Simulation summary

Crystal	Symmetry	System	Theory	Remark	Result
a-O0.6667Hf0.3333	-	point defect Fe_i, mean over sites	r2SCAN	the same calculation in HSE06 failed its lab check; a learned potential made the glass	transition level above valence band (+4/+3) 0.10 eV; transition level above valence band (+3/+2) 1.42 eV; transition level above valence band (+2/+1) 2.91 eV; transition level above valence band (+1/0) 3.76 eV
Ca8Ga2Sn	C2/m	-	r2SCAN	-	site moments (Ga) -0.05 μB; site moments (Sn) -0.05 μB